Simulation summary

Task: estimate the r²SCAN result for the Sr-Zn-Ga compound Sr3ZnGa2 (space group Cmmm).
Answer: reflectance (450 nm) 60 %, reflectance (550 nm) 61 %, reflectance (633 nm) 65 % and reflectance (650 nm) 65 %

Task: estimate the r²SCAN result for the P_Te-H_i associate in sphalerite ZnTe.
Answer: binding energy (positive if they attract) (P_Te(-1) + H_i(+1) → P_Te–H_i(0)) 1.26 eV and binding energy (positive if they attract) (P_Te(-1) + H_i(-1) → P_Te–H_i(-2)) -0.26 eV

Q: What does r²SCAN+SOC give for the Ca-Y-Ir compound CaYIr4 (space group F-43m)?
A: The density of states within about 0.2 eV of the Fermi level is 0.879 states/eV per atom.

Task: estimate the r²SCAN result for ZnSnAsP (space group Cc).
Answer: largest Pockels coefficient 3.80 pm/V, largest n3r 161 pm/V and largest n3r over the permittivity along the field 11.2 pm/V

Q: What does r²SCAN give for a Na2Te2O5(001) slab (space group C2/c) (outermost layer O, subsurface Te, Na, 2 O, O, Te, Na, 2 O, Na, Te, O, 2 O, Na, Te, O and TeO)?
A: The tensile surface stress averaged over directions is 0.3 N/m.

Task: estimate the r²SCAN result for Ba2Cu(PO4)2 (space group C2/m).
Answer: volume 16.0 Å³ per atom

Q: What does HSE06+SOC give for electrons in Cu2HgSnSe2S2 (space group C2)?
A: The highest power factor over relaxation time (with a coefficient of at least 100 microvolt per K, 900 K) is 5.9 ×10¹⁰ W/(m K² s).

Q: What does r²SCAN give for TiSnO4 (space group Cm) (remark: without LO-TO splitting)?
A: The top optical phonon is 796 cm⁻¹.

Task: estimate the r²SCAN+rVV10 result for InGaTe3 (space group P21/c).
Answer: field gradient Vzz (In) 4.92 ×10²¹ V/m², field gradient's asymmetry (In) 0.99, quadrupole coupling size (In) 91.8 MHz, highest NQR line (In) 14.0 MHz, field gradient Vzz (Ga) 2.64 ×10²¹ V/m² and field gradient's asymmetry (Ga) 0.50

Task: estimate the r²SCAN+DMFT at 600 K with no U on the anions result for Ti3SiN2 (space group P63/mmc).
Answer: weight of the conductivity under 0.5 eV by DMFT, as a share of the bands' 107 %, daylight transmittance of a metal's 10 nm film by DMFT 26 %, solar absorptance of a flat surface by DMFT 36.4 %, absorption coefficient at 5000 nm by DMFT 26.7 per μm, reflectance at 5000 nm by DMFT 85 % and paramagnet's gap in DMFT's optics 0.0 eV

Task: estimate the r²SCAN+rVV10 result for La6Ge2PS3 (space group C2/m).
Answer: elastic constant (C11) 157 GPa, elastic constant (C12) 27.9 GPa, elastic constant (C13) 28.5 GPa, elastic constant (C22) 129 GPa, elastic constant (C23) 64.8 GPa and elastic constant (C33) 122 GPa

Q: What does r²SCAN give for FeCo3Sb12 (space group R-3)?
A: The mean Bader charge (Fe) is 0.04 e, the mean Bader charge (Co) is -0.23 e and the mean Bader charge (Sb) is 0.06 e.